Computed values

Compound & Space group & Case & Functional & Remark & Result \\
\hline
rhombohedral PbSnSe$_2$ & R$\bar{3}$m & - & r2SCAN & - & bulk elastic modulus 52 GPa \\
wurtzite beryllium monoxide & - & sheared by +5.4% between the [0001] and [1$\bar{1}$00] axes & Tersoff (force field) & - & strain energy per atom 10.97 meV per atom; shear stress 8.692 GPa \\
monoclinic CsAgO$_2$ & C2/c & - & r2SCAN & - & volume 25 A^3/atom \\
tetragonal RhAuIn$_2$ & P4/mmm & - & r2SCAN & - & mean Bader charge on rhodium atoms -0.71 e; mean Bader charge on gold atoms -0.72 e; mean Bader charge on indium atoms 0.71 e \\
Hf2VMn3 & R-3m & - & r2SCAN & - & lightness (L*) 79; a* coordinate in CIELAB color space -1; b* (CIELAB color) -1; chroma in the CIE L*a*b* colour space 1 \\
rhombohedral CuSbS$_3$ & R$\bar{3}$ & - & TASK & - & calculated difference between the minimum direct gap and the fundamental gap with the TASK functional 0.00 eV \\
rhombohedral La$_2$Rh$_3$Zn & R$\bar{3}$m & - & PET-MAD-S 1.6 (machine-learned potential) & - & stiffness matrix element C44 21.94 GPa; ν (Hill average) 0.363; longitudinal sound speed in the polycrystalline material 4.012 km/s; transverse acoustic velocity v$_T$ in polycrystalline form 1.861 km/s; elastic-constant Debye temperature T$_D$ 234.2 K \\
tetragonal MgMnInO$_4$ & P4$_1$22 & for T = 600 K & r2SCAN+U & - & size of cubic forces relative to harmonic forces in per cent for classical thermal motion 23; percentage contribution of four-phonon processes to the scattering of heat-carrying phonons 7; percentage of lattice thermal conductivity from wave-like tunnelling 13 \\
orthorhombic HfPd$_3$Au$_2$ & Cmmm & - & r2SCAN & - & average QTAIM atomic volume of Hf 12.2 Å³; average QTAIM atomic volume of Pd 16.3 Å³; average QTAIM atomic volume of Au 18.6 Å³ \\
BaLaAgTe3 & Cmcm & - & r2SCAN and r2SCAN+rVV10 & - & highest polar longitudinal optical phonon frequency 163 1/cm \\
hexagonal Ni$_6$GaSn & P$\bar{6}$m2 & - & r2SCAN & - & resistivity–mean free path product along the worst axis 26.6 ×10⁻¹⁶ Ω m² \\
BaSb2As & C2/m & - & HSE06 & - & calculated bandgap energy 0.0 eV \\
ZnAlPS & R3m & - & r2SCAN & - & Fröhlich coupling constant α for holes 0.674; hole polaron binding energy 32 meV; hole-polaron mass m$_{pol}$ 0.67 m0; effective LO phonon energy ħω_LO 47 meV \\
NaBH4 & Pnma & - & r2SCAN & - & volume 9 A^3/atom \\
orthorhombic ErCuS$_2$ & Pnma & Mg substitutional on Cu & HSE06 & 4f levels left out & E(0/+) - E$_{VBM}$ 2.61 eV; E$_{CBM}$ - E(0/+) 0.05 eV \\
monoclinic KIrF$_5$ & C2/c & - & r2SCAN & - & antiferromagnetic transition temperature 2.7 K; magnetic ordering temperature in the mean-field approximation 3.8 K; Weiss temperature -4.0 K; spin-wave bandwidth 2.0 meV; maximum spin-wave velocity 0.88 km/s; lowest magnon propagation speed 0.65 km/s \\
monoclinic Ta$_2$NbTe$_6$ & C2/m & - & r2SCAN+rVV10 & - & real part of the relative permittivity at 633 nm 7.7; dielectric loss factor ε″ at 633 nm wavelength 12 \\
tetragonal MgPd$_{14}$Al & P4/mmm & - & r2SCAN & - & Pd 4d projected DOS at the Fermi level (states/eV per Pd atom) 1.17; Al 3p projected DOS at the Fermi level (states/eV per Al atom) 0.16 \\
TiPdCu2 & Pmmn & - & r2SCAN & - & density of states N(E) averaged over approximately E$_F$ ± 0.2 eV 0.587 states/eV per atom \\
Zr16Co2As17 & P-3m1 & - & r2SCAN & - & crystal density 6.85 g/cm³; formation energy ΔE$_{cp}$ relative to the most competing phases 17 meV per atom; E$_{coh}$ 5.48 eV atom⁻¹; electronic DOS g(E$_F$) 0.38 per eV per atom \\
Y2MgZrO6 & P21/c & holes & r2SCAN with spin–orbit coupling & - & thermoelectric power at 900 K and a carrier density of 1e+18 cm⁻³ 837 uV/K; thermoelectric power at 900 K and a carrier density of 1e+19 cm⁻³ 638 uV/K; thermoelectric power at 900 K and a carrier density of 1e+20 cm⁻³ 441 uV/K; thermoelectric power at 900 K and a carrier density of 1e+21 cm⁻³ 247 uV/K \\
Heusler LaCu$_2$In & - & - & r2SCAN & - & average linear thermal expansivity at T = 300 K 22.0 ppm/°C; direction-averaged linear thermal expansivity at 300 K from a full quasi-harmonic calculation 29.0 ppm/°C; electronic thermal expansion coefficient α$_{el}$ 0.1 ppm/°C; Grüneisen parameter γ at 300 K 2.55; thermal pressure coefficient at 300 K 5.2 MPa/K; zero-point volume expansion 0.40 % of volume \\
rhombohedral As$_2$TeSe$_2$ & R$\bar{3}$m & - & r2SCAN+rVV10 shifted to the HSE06 gap & - & calculated excess of the optical onset over the energy gap 0.06 eV; threshold energy for direct absorption of 10 per micrometer 1.06 eV; direct absorption coefficient at 589 nm 100 per μm; ideal solar cell efficiency for a 0.5 μm thick absorber with direct absorption only 17.9 % \\
triclinic (VO)$_3$(AsO$_4$)$_2$·2H$_2$O & P$\bar{1}$ & - & r2SCAN+U & - & N$_v$ at 300 K 2.7e+20 cm⁻³; VB1–VB2 splitting in the spin channel of the VBM 0.01 eV; energy separation between the spin-up and spin-down valence-band maxima 1.69 eV \\
monoclinic SrSi$_4$O$_9$ & C2 & - & r2SCAN & - & lowest zone-centre optic mode frequency (negative when imaginary) 64.93 1/cm; ⟨ε$_∞$⟩ 2.854; long-wavelength refractive index n$_∞$ averaged over polarisation directions 1.690 \\
Pm-3m TlCl(110) on Fm-3m NdN(100), fit 2 & - & - & r2SCAN+rVV10 with HSE06 band edges & 4f levels left out & valence-band edge of TlCl above that of NdN -1.47 eV; conduction-band edge of TlCl above that of NdN 0.296 eV \\
triclinic Sn(NH$_3$)BrCl & P1 & - & HSE06 & - & calculated bandgap energy 3.7 eV \\
Ca2Ru2O7 & Fd-3m & Ca 2p core level, reference: calcium, in space group 225 & r2SCAN & - & E$_B$ measured from E$_{VBM}$ 343.46 eV; core-level ΔE$_b$ -2.74 eV; initial-state contribution to the core-level shift -4.68 eV; relaxation contribution to the binding energy shift 1.95 eV \\
AgBiSnS3 & P21/m & holes & HSE06 with spin–orbit coupling & - & thermoelectric power at 600 K and a carrier density of 1e+18 cm⁻³ 617 uV/K; thermoelectric power at 600 K and a carrier density of 1e+19 cm⁻³ 420 uV/K; thermoelectric power at 600 K and a carrier density of 1e+20 cm⁻³ 230 uV/K; thermoelectric power at 600 K and a carrier density of 1e+21 cm⁻³ 81 uV/K \\
Ba7Bi3O2 & I4/mmm & - & r2SCAN+rVV10 & - & bulk elastic modulus 38 GPa \\
orthorhombic YZr$_3$Ir$_2$ & Pmc2$_1$ & - & r2SCAN & - & crystal density 9.67 g/cm³; formation energy ΔE$_{cp}$ relative to the most competing phases 19 meV per atom; E$_{coh}$ 6.68 eV atom⁻¹; electronic DOS g(E$_F$) 0.85 per eV per atom \\
Hf3Ta2Ge3C & P63/mcm & - & r2SCAN & - & magnetic moment per atom 0.0 μB per atom \\